Simulation summary

Ba2Cd(BO3)2 (C2/m); DFT-r2SCAN; total magnetic moment: 0.00 μB per formula unit
NaAlGeO4 (Pnma); DFT-HSE06; total magnetic moment: 0.00 μB per formula unit